Simulation summary

SCAN run on monoclinic CoNi (No. 12) (remark: doubtful: it includes the strain energy of another functional's geometry) finished: energy relative to the P4/nmm structure = 9.46 meV/atom
r2SCAN+rVV10 run on orthorhombic FrBiHgTe3 (No. 63) finished: formation energy = -0.56 eV per atom
HSE run on orthorhombic Pt2Al (No. 51), under biaxial strain of -3% in the (100) plane finished: density of states within about 0.4 eV of the Fermi level = 0.169 states/eV per atom
r2SCAN+rVV10 run on Ca3Mg2RuO3 (P4/nmm) finished: bulk modulus = 107 GPa